Crystal; Symmetry; System; Method; Result
MoReS₃Te; P3m1; -; HSE06+D3(BJ); "N(E) within ~0.2 eV of E_F 0.279 states/eV per atom; modulus of rigidity (Hill average) 51.82 GPa; E_Hill 126.9 GPa; elastic stiffness coefficient c11 239.9 GPa; elastic stiffness coefficient c12 49.32 GPa; elastic stiffness coefficient c13 26.45 GPa"
IrRhGe4; P4/mmm; on the lattice of IrRhSn4; DFT-PBEsol; N(E) within ~0.2 eV of E_F 0.516 states/eV per atom